DFT results

HS<sub>2</sub>IO<sub>8</sub> [#14]; r²SCAN+rVV10; EFG V<sub>zz</sub> (H): 2.60 ×10²¹ V/m²; (V<sub>xx</sub> − V<sub>yy</sub>)/V<sub>zz</sub> at the H site: 0.15; magnitude of C<sub>Q</sub>(H): 0.180 MHz; highest pure quadrupole resonance frequency of hydrogen: 0.141 MHz; EFG V<sub>zz</sub> (I): -214 ×10²¹ V/m²; (V<sub>xx</sub> − V<sub>yy</sub>)/V<sub>zz</sub> at the I site: 0.11
LiTlHgF<sub>6</sub> [#163]; DFT (r2SCAN); energy above the hull (EAH): 48 meV/atom; atomisation energy per atom: 3.15 eV per atom; density: 6.99 g/cm^3; ΔE<sub>f</sub> with SOC: -2.087 eV per atom
KNa2P3O9 [P-1]; DFT (r2SCAN); number of electrons in occupied 3p states per K atom: 6.0; K 3p-band center vs. VBM (occupied states): -10.79 eV; number of electrons in occupied 3p states per P atom: 1.2; P 3p-band center vs. VBM (occupied states): -5.25 eV; number of electrons in occupied 2p states per O atom: 5.0; O 2p-band center vs. VBM (occupied states): -2.53 eV
LaPtCu<sub>2</sub> [#160]; DFT (r2SCAN); density of states at the Fermi energy: 0.39 per eV per atom
TiRh<sub>2</sub>Pd [#123]; RPA@r²SCAN; formation energy from the elements: -0.6 eV per atom
BiMnOsO<sub>6</sub> [#102]; hybrid DFT (HSE06); highest Mn on-site moment magnitude within atom-centered spheres: 4.11 Bohr magnetons; highest Os on-site moment magnitude within atom-centered spheres: 0.65 Bohr magnetons
Ca3Mg2Sb4 [C2/m]; r²SCAN+rVV10 (remark: metallic, and in good metals electrons carry most of the heat); bulk modulus divided by modulus of rigidity: 1.73; longitudinal elastic wave velocity (v<sub>l</sub>): 4.06 km/s; transverse acoustic velocity: 2.32 km/s; average sound velocity: 2.58 km/s; Debye temperature: 250 K; minimum phonon thermal conductivity: 0.52 W m-1 K-1
Na3Cd2AsO6 [C2/m], O vacancy, site 4i at 0.29 0 0.7; hybrid DFT (HSE06) (remark: further charges may be stable); trap level E<sub>t</sub> − E<sub>v</sub> (+2/+1): 2.01 eV; trap depth E<sub>c</sub> − E<sub>t</sub> (+2/+1): 0.96 eV; trap level E<sub>t</sub> − E<sub>v</sub> (+1/0): 2.05 eV; donor ionization energy (+1/0): 0.92 eV